With HSE06, we obtain for TiNbS4 in C2/m a DOS within ~0.4 eV of E_F of 0.255 states/eV per atom.

Calculations on Ba3SbO6 in R-3 with LDA yield a DOS within ~0.4 eV of E_F of 0.805 states/eV per atom.

With mBEEF, we obtain for a neutral missing Nb atom (VNb) in 2H-NbTe2 (24 atoms per supercell) a DOS within ~0.4 eV of E_F of 0.582 states/eV per atom.

Calculations on Pt at the Fe position (PtFe) (site 2 of 4) in Sc3Fe8Ga in R3m (dopant: Pt, 12.5%) with WC yield a DOS within ~0.4 eV of E_F of 0.860 states/eV per atom, a spin polarization ratio near the Fermi energy of -17.94 %, a net magnetic moment of the simulation cell (spin only) of 11.19 μ_B and a largest single-site spin moment (m_max) of 1.806 μ_B.

Calculations on Pd6In3Hf2Ga in Cmmm with HSE06 yield a DOS within ~0.4 eV of E_F of 0.275 states/eV per atom, a highest zone-center phonon frequency of the computed cell of 173.5 cm-1 and a ΔE_mix vs. P4/mmm Pd2InHf and P4/mmm Pd2InGa of -16.68 meV atom⁻¹.

Calculations on Au3CuIn in P3m1 with HSE06 yield a DOS within ~0.4 eV of E_F of 0.278 states/eV per atom.

Calculations on I substituting for Te in Y3SnTe2 in Immm (25% I) with mBEEF yield a DOS within ~0.4 eV of E_F of 0.428 states/eV per atom.

With PBEsol, we obtain for Sn4SbAs2 in P1 a DOS within ~0.4 eV of E_F of 0.370 states/eV per atom.

Calculations on Sc4AuCu2Cd in R-3m with r²SCAN+D3(BJ) yield a DOS within ~0.4 eV of E_F of 0.720 states/eV per atom.

Calculations on Ni4Cu3Al in Pmm2 with mBEEF yield a DOS within ~0.4 eV of E_F of 0.741 states/eV per atom.

Calculations on CaAu3Al2 in P6/mmm with optB86b-vdW (remark: doubtful) yield a DOS within ~0.4 eV of E_F of 0.414 states/eV per atom.

With r²SCAN+rVV10, we obtain for Ni3N in P6322 a DOS within ~0.4 eV of E_F of 0.655 states/eV per atom.

With r²SCAN, we obtain for Sr3TiAl2O9 in P-3m1 (-1% biaxial strain in the (0001) plane) a DOS within ~0.4 eV of E_F of 0.541 states/eV per atom, an E_strain of 2.522 meV atom⁻¹ and a direction-averaged in-plane stress σ_ip (positive for tension) of -3.696 GPa.

Calculations on Sn3Cd4S3Se4 in R3m with PBEsol yield a DOS within ~0.4 eV of E_F of 0.107 states/eV per atom.

Calculations on LaTi7Ni4 in I-4m2 (intermediate pair) with HSE06 yield a DOS within ~0.4 eV of E_F of 0.897 states/eV per atom.

Calculations on neutral H in an interstitial position (H_i) in MgZr2Al in I4/mmm (32 atoms per supercell) with r²SCAN yield a DOS within ~0.4 eV of E_F of 0.778 states/eV per atom.

Calculations on Ba at the Sr position (BaSr) in SrMg11Pt in C2/m (substitution level 1/4) with vdW-DF-C09 yield a DOS within ~0.4 eV of E_F of 0.489 states/eV per atom.

With r²SCAN+SOC, we obtain for Al at the Mg position (AlMg) in Mg3La3Au2In in P31m (substitution level 1/9) a DOS within ~0.4 eV of E_F of 0.648 states/eV per atom.

With LDA, we obtain for Ba2FeRuO6 in Fm-3m a DOS within ~0.4 eV of E_F of 0.597 states/eV per atom, a spin polarization ratio near the Fermi energy of 34.66 % and a largest single-site spin moment (m_max) of 3.674 μ_B.

Calculations on a neutral Rh vacancy in Y3Rh2AuIn3 in P31m (27-atom cell) with PBEsol yield a DOS within ~0.4 eV of E_F of 0.644 states/eV per atom.

Calculations on neutral H in an interstitial position (H_i) in Ru in R-3m (36 atoms per supercell) with PBEsol yield a DOS within ~0.4 eV of E_F of 0.854 states/eV per atom.

Calculations on Si at the In position (SiIn) in rock salt InAs in Fm-3m (substitution level 1/16) with r²SCAN (remark: doubtful) yield a DOS within ~0.4 eV of E_F of 0.498 states/eV per atom.

Calculations on Au substituting for Pt (site 2 of 5) in Pt12GaSn3 in P4/mmm (1 in 24) with PBEsol yield a DOS within ~0.4 eV of E_F of 0.341 states/eV per atom.

Calculations on Y2ScGaC in P4/mmm with PBEsol+SOC yield a DOS within ~0.4 eV of E_F of 0.407 states/eV per atom.

Calculations on CaRhSiN in P4/nmm with HISS yield a DOS within ~0.4 eV of E_F of 0.099 states/eV per atom.

Calculations on Pt2Si in I4/mmm with r²SCAN yield a DOS within ~0.4 eV of E_F of 0.255 states/eV per atom.

Calculations on Ta4GaAlC2 in P-6m2 with r²SCAN yield a DOS within ~0.4 eV of E_F of 0.314 states/eV per atom.

Calculations on a neutral missing Hg atom (VHg) in SrHgSn in Cmc21 (24 atoms per supercell) with vdW-DF3-opt1 yield a DOS within ~0.4 eV of E_F of 0.324 states/eV per atom.

With BEEF-vdW, we obtain for Mg substituting for Sn in Ag6SnSb in P4/mmm (1 in 4) (remark: doubtful) a DOS within ~0.4 eV of E_F of 0.303 states/eV per atom.

With vdW-DF-cx, we obtain for Fe2RhAu in C2/m a DOS within ~0.4 eV of E_F of 0.853 states/eV per atom, a spin polarization ratio near the Fermi energy of -43.07 % and a largest single-site spin moment (m_max) of 2.925 μ_B.

With mBEEF, we obtain for Cu3AsSeS3 in Amm2 a DOS within ~0.4 eV of E_F of 0.224 states/eV per atom.

With rVV10, we obtain for BaMg6Zn4 in P-6m2 a DOS within ~0.4 eV of E_F of 0.419 states/eV per atom.